Calculated properties

Crystal  Symmetry  Case  Functional  Result
delafossite PdCoO2  -  ε_[1-100] = -0.75%, uniaxial  DFT (PBEsol)  lowest zone-centre optic mode frequency (negative when imaginary) 160.8 cm⁻¹
α-Sn  -  shear strain of +6.75% between the [110] and [001] directions  DFT (PBEsol)  lowest zone-centre optic mode frequency (negative when imaginary) 180.7 cm⁻¹
In4As2PSb  I-4  biaxially strained by +2% in the (001) plane  SG4  lowest zone-centre optic mode frequency (negative when imaginary) 46.22 cm⁻¹
MoW3Te8  P-6m2  -  r²SCAN+rVV10  lowest zone-centre optic mode frequency (negative when imaginary) 72.20 cm⁻¹
Ni4CuAgAl6  C2/m  -  MACE-MPA-0 (machine-learned potential)  lowest zone-centre optic mode frequency (negative when imaginary) 41.33 cm⁻¹
C6H11F6N2P  P21/c  external pressure of 2 GPa  HSE06+D3(BJ)  lowest zone-centre optic mode frequency (negative when imaginary) 36.05 cm⁻¹
Mg2SnZnO4  Pmm2  -  rVV10  lowest zone-centre optic mode frequency (negative when imaginary) 85.84 cm⁻¹
GaCl3  P-1  external pressure of 3 GPa  HSE06+D3  lowest zone-centre optic mode frequency (negative when imaginary) 52.16 cm⁻¹
B2BrI5  Pm  external pressure of 8 GPa  HSE06+D3  lowest zone-centre optic mode frequency (negative when imaginary) 54.02 cm⁻¹
Ca2CuO2Br  R-3m  -  PET-OMAD-S+D3(BJ) (machine-learned potential)  lowest zone-centre optic mode frequency (negative when imaginary) 88.87 cm⁻¹; average κL at room temperature 5.807 W/m-K; phonon thermal conductivity perpendicular to the c-axis at room temperature 6.014 W/m-K; κL,c(300 K) 5.394 W/m-K; average lattice thermal conductivity of the isotopically pure crystal at room temperature 5.886 W/m-K
Au2InGaSe4  I-42m  -  optB88-vdW  lowest zone-centre optic mode frequency (negative when imaginary) -26.94 cm⁻¹
Na2TiCrS4  P2/m  -  hybrid DFT (HSE06)  lowest zone-centre optic mode frequency (negative when imaginary) -238.7 cm⁻¹
YGaCO  R-3m  -  DFT (PBEsol)  lowest zone-centre optic mode frequency (negative when imaginary) 88.11 cm⁻¹; ⟨ε∞⟩ 8.357; long-wavelength refractive index n∞ averaged over polarisation directions 2.891
HfNbSi2C4  P3m1  -2.25% equibiaxial strain in (0001), other strain components zero  MACE-MPA-0 (machine-learned potential)  lowest zone-centre optic mode frequency (negative when imaginary) 23.30 cm⁻¹
SrBi2O4  C2/m  +2% uniaxial strain along [001], other dimensions held  PET-MAD-S 1.6+D3(BJ) (machine-learned potential)  lowest zone-centre optic mode frequency (negative when imaginary) 35.74 cm⁻¹
Co3InAl2  P4/mmm  -  DFT (r2SCAN)  lowest zone-centre optic mode frequency (negative when imaginary) 122.8 cm⁻¹